Calculated properties

crystal	space group	theory	result
monoclinic KPBr4	P21/c	r2SCAN+rVV10	energy above hull 72 meV/atom; cohesive energy 2.58 eV/atom; density 3.28 g/cm³
monoclinic UKO3I	P21/m	DFT-r2SCAN	energy above hull 0.0 meV/atom; cohesive energy 5.42 eV/atom; density 5.45 g/cm³; formation energy with spin-orbit coupling -2.761 eV/atom
K3MnCl5	I4/mcm	r2SCAN+U+rVV10	energy above hull 40 meV/atom; density 2.37 g/cm³
monoclinic MnLiK2O4	C2/m	r2SCAN+U	energy above hull 11 meV/atom; density 2.88 g/cm³